DFT results

Task: estimate the PET-OMAD, harmonic (on a structure that the potential relaxed and DFT didn't) result for NbCoP2 (space group P63/mmc) (element: Co, at: M).
Answer: upper-to-lower edge frequency ratio of the lowest phonon band gap (machine-learning potential, 1 if no gap) 1.13, zero-point energy from a machine-learned potential 48.0 meV/atom, vibrational contribution to the entropy at T = 298 K (ML potential) 92.4 J/(mol K), MLIP harmonic CV(298 K) 86.8 J/(mol K), lowest phonon frequency at the M point from a machine-learning potential (negative if imaginary) 123 cm-1 and Co phonon band center (MLIP) 215 cm-1